DFT (r2SCAN) gives La2WO6 [P212121] a unit cell volume of 535.0 Å³ and a number of atoms in the cell of 36. DFT (r2SCAN) gives Mg2NbN3 [Cmc21] a unit cell volume of 315.6 Å³ and a number of formula units Z of 4. r2SCAN+D4 predicts that C4O6 [P21/c] has a unit cell volume (20 atoms) of 221.0 Å³. DFT (r2SCAN) gives Cu2TaAl [Cm] a volume of the unit cell (Z = 38) of 2075 Å³.